| Compound | Symmetry | Method | Result |
|---|---|---|---|
| AlNiPt2 | P4/mmm | r2SCAN | unit-cell volume 54.15 Å³; number of formula units Z 1 |
| Mo3ReS8 | P-6m2 | PBEsol+D3(BJ)-ATM | unit-cell volume 196.2 Å³; number of atoms in the cell 12 |
| BaLaI5 | P2_1/m | r2SCAN+rVV10 | cell volume V 617.8 Å³; number of atoms in the cell 14 |
| ordered Ga0.4Al0.6N | Imm2 | r2SCAN | conventional cell volume (20 atoms) 216.1 Å³ |